Calculated properties

## SnTeF₆ in Fdd2, no. 43
r2SCAN results
magnetic moment per atom: 0.00 μB/atom

## rhodium monohydride in Fm3̄m, no. 225
r2SCAN results
magnetic moment per atom: 0.36 μB/atom

## Tl₂Fe₃Mo₂O₁₁ in C2, no. 5
r2SCAN results
magnetic moment per atom: 0.22 μB/atom

## MnTe2 in I41/amd
r2SCAN results
magnetic moment per atom: 1.12 μB/atom

## Cs2Mn2AsN in P4mm
r2SCAN results
magnetic moment per atom: 0.00 μB/atom

## AgBiSCl₂ in Cmcm, no. 63
r2SCAN+rVV10 results
magnetic moment per atom: 0.00 μB/atom

## K₂Ag₂Cl in P4/mmm, no. 123
vdW-DF3-opt2 results
magnetic moment per atom: 0.00 μB/atom

## V₃Ni₅Pt₄ in I4̄m2, no. 119
r2SCAN results
magnetic moment per atom: 0.00 μB/atom

## Rb₂Nb₃Sn₅I in P6̄m2, no. 187
r2SCAN results
magnetic moment per atom: 0.06 μB/atom

## Cs₃Mn₂P₂H in I4/mmm, no. 139
r2SCAN results
magnetic moment per atom: 0.00 μB/atom

## LiRh₄Al₈ in I4/mmm, no. 139
PBE results
magnetic moment per atom: 0.00 μB/atom

## Ca₂AgCdO₄ in C2/m, no. 12
PBE0 results
magnetic moment per atom: 0.00 μB/atom